DFT results

According to rVV10, cubic Li$_{3}$Bi has a unit cell volume (16 atoms) of 306.2 Å³.

At the MACE-MPA-0 (machine-learned potential) level, Sc$_{2}$Ru$_{3}$Ni$_{3}$C$_{2}$ (#115) shows a unit cell volume of 126.1 Å³ and a number of atoms in the cell of 10.

According to r2SCAN, SrRhGa$_{3}$ (#107) has a unit cell volume (Z = 2) of 201.9 Å³ and a volume per atom of 20.19 Å³.

According to PBEsol, Fe$_{4}$CoPt$_{3}$ (#139) has a unit cell volume of 205.2 Å³, a number of formula units Z of 2 and a volume per atom of 12.82 Å³.

According to r2SCAN+rVV10, W2O3I2Br2 (P1) has a unit cell volume (Z = 2) of 440.4 Å³.

At the r2SCAN+rVV10 level, TlPO$_{3}$ (#114) shows a unit cell volume of 621.2 Å³ and a number of atoms in the cell of 40.

According to r2SCAN+U, GdTiO3 (Cmcm) has a unit cell volume (20 atoms) of 231.0 Å³.

At the r2SCAN+rVV10 level, TlSbS$_{2}$ (#14) shows a unit cell volume (16 atoms) of 417.0 Å³.

At the MS-B86bl level, InGaP$_{2}$ (#12) shows a unit cell volume of 150.0 Å³, a number of formula units Z of 2 and a volume per atom of 18.75 Å³.

According to r2SCAN, Sr$_{2}$PbH$_{8}$ (#12) has a unit cell volume (Z = 2) of 335.6 Å³.

At the r2SCAN level, WRe2Al (Fm-3m) shows a unit cell volume of 235.7 Å³ and a number of atoms in the cell of 16.

According to r2SCAN+SOC, Ti$_{2}$Ru$_{3}$Al (#123) has a unit cell volume of 84.20 Å³, a number of formula units Z of 1 and a volume per atom of 14.03 Å³.

At the PET-MAD-S 1.6 (machine-learned potential) level, Cs$_{2}$SiF$_{2}$Br$_{2}$Cl$_{2}$ (#69) shows a unit cell volume (Z = 4) of 1081 Å³.

At the r2SCAN level, InAlN$_{2}$ (#25) shows a unit cell volume of 153.5 Å³ and a number of atoms in the cell of 12.

At the r2SCAN level, NdPt3 (Pm-3m) shows a unit cell volume (4 atoms) of 72.68 Å³.

According to r2SCAN, In$_{5}$AlN$_{3}$P$_{3}$ (#156) has a unit cell volume of 233.0 Å³, a number of atoms in the cell of 12 and a volume per atom of 19.42 Å³.